Calculated properties

| crystal | space group | theory | result |
|---|---|---|---|
| BaY₂SiO₃N₂ | I4cm, tetragonal | DFT (r2SCAN) | electronic dielectric permittivity εel (r2SCAN meta-GGA) 4.99 |
| NbSe₂ | R3̄m, rhombohedral | HSE06+D3(BJ) | DOS near EF (about ±0.2 eV) 0.435 states/eV per atom; mean Fermi velocity ⟨vF⟩ 6.362 10⁵ m/s |
| Ca₃Sn₂PbSe₆ | C2/m, monoclinic | rev-vdW-DF2 | average volume per atom 27.7 Å^3/atom |
| CaAg2CrF8 | P2/m | r2SCAN+U | stiffness matrix element C44 10.6 GPa; stiffness matrix element C55 26.7 GPa; stiffness matrix element C66 18.7 GPa; stiffness matrix element C15 -13.8 GPa; stiffness matrix element C25 0.3 GPa; stiffness matrix element C35 0.0 GPa |
| C₁₂H₁₂DyNaO₁₂ | C222₁, orthorhombic | r2SCAN+rVV10 shifted to the HSE06 gap | na(589 nm) 1.73; refractive index nb at 589 nm 1.82; refractive index for 589 nm light polarised parallel to the c-axis 1.58 |
| LaScO₃(100) grown on Pb₂ZrTiO₆(100) [perovskite (110)] | - | r2SCAN+rVV10 | shortest film–substrate distance 1.98 angstrom |
| AlPO₄ | P1̄, triclinic | DFT (r2SCAN) | average Bader volume of Al 3.5 Å^3; average Bader volume of P 2.7 Å^3; average Bader volume of O 18.6 Å^3 |
| Rb₂Li₃GaO₄ | Ibam, orthorhombic | DFT (r2SCAN) | average Bader volume of Rb 23.6 Å^3; average Bader volume of Li 2.9 Å^3; average Bader volume of Ga 8.9 Å^3; average Bader volume of O 17.6 Å^3 |